Calculations on PtC10N2H8Cl4 [P-1] with r²SCAN+rVV10 yield a calculated lowest direct bandgap including spin-orbit interaction of 2.31 eV.